formula, symmetry, method, result
2H-Ge, -, Tersoff (force field), unit cell volume (4 atoms) 90.51 Å³
As2Ga7P5, #160, PBEsol, "unit cell volume (hexagonal axes, 42 atoms) 874.1 Å³"
AlHf6InP2, #38, MACE-MPA-0 (machine-learned potential), unit cell volume 402.7 Å³; number of formula units Z 2
AlIrMgZr, #216, HSEsol, unit cell volume (16 atoms) 258.1 Å³
CaCr2Cl6, P-1, r2SCAN+rVV10, unit cell volume (Z = 1) 217.8 Å³
HfTaCN, P3m1, r²SCAN, unit cell volume 46.92 Å³; number of formula units Z 1
Cl6KNiRh, #162, r2SCAN+rVV10, unit cell volume (Z = 2) 443.2 Å³
Cu5NiSe8, #216, PET-OMat-S (machine-learned potential), unit cell volume 1077 Å³; number of atoms in the cell 56
15R-SZn, #160, PET-OMat-S (machine-learned potential), "unit cell volume (hexagonal axes, Z = 15) 606.5 Å³; volume per atom 20.22 Å³"
Br2ClFr3, #164, r2SCAN+rVV10, unit cell volume (Z = 1) 287.7 Å³; volume per atom 47.95 Å³
CdEr4Ni, #216, PBE, unit cell volume (96 atoms) 2383 Å³
I2SeY2, #166, rev-vdW-DF2, unit cell volume (hexagonal axes) 466.9 Å³; number of formula units Z 3
InGa2N2As, P3m1, vdW-DF-cx, unit cell volume 100.5 Å³; number of atoms in the cell 6; volume per atom 16.74 Å³
C2PbSi5, #8, HISS, unit cell volume 250.0 Å³; number of atoms in the cell 16
CsLiI2, Immm, vdW-DF, unit cell volume (16 atoms) 699.6 Å³
Cd2SeTe, P3m1, LDA, unit cell volume (4 atoms) 120.5 Å³